r2SCAN run on BiCaO5Ti (#14) finished: cell volume V (Z = 4) = 509.8 Å³, volume per atom = 15.93 Å³
PET-MAD-S 1.6 (machine-learned potential) run on La2BiAs (P4/mmm) finished: cell volume V = 131.2 Å³, number of atoms in the cell = 4
PET-OMat-S (machine-learned potential) run on willemite-II Si3N4 (I-43d) finished: cell volume V (Z = 4) = 273.4 Å³, volume per atom = 9.763 Å³
MS1 run on ordered Cd0.75Zn0.25Te (#115) finished: cell volume V = 266.5 Å³, number of atoms in the cell = 8, volume per atom = 33.32 Å³
SevenNet-l3i5 (machine-learned potential) run on GeNi2Zr (#194) finished: cell volume V (8 atoms) = 117.1 Å³
HSE06 run on HfPSe (#71) finished: cell volume V = 224.9 Å³, number of atoms in the cell = 12, volume per atom = 18.74 Å³
PBEsol run on ordered Ga0.2In0.8As0.6P0.4 (#160) finished: cell volume V (hexagonal axes) = 779.2 Å³, number of atoms in the cell = 30
r2SCAN run on As3SSc6Se2 (#12) finished: cell volume V = 481.2 Å³, number of atoms in the cell = 24